linear response in PBEsol gives La3TlO (Pm-3m) a total EPC strength of 0.35. r2SCAN predicts that KEuPt₂P₂ (#164) has a volumetric mass density of 7.96 g/cm^3, a signed distance to the hull of all other phases (positive above) of 67 meV atom⁻¹, an atomisation energy per atom of 4.51 eV atom⁻¹ and a density of states at the Fermi level of 0.77 per eV per atom.